DFT results

* CuSn2S4 (space group Fd-3m): r²SCAN+rVV10 ΔEf -0.5 eV/atom
* BiAsTe2S (space group P2/m): PET-MAD-S 1.6+D3(BJ) (machine-learned potential) ΔEf -0.2 eV/atom
* CrV2O6 (space group Pc): r²SCAN+U ΔEf -2.4 eV/atom
* LaPd2Al5 (space group Immm): r2SCAN ΔEf -0.8 eV/atom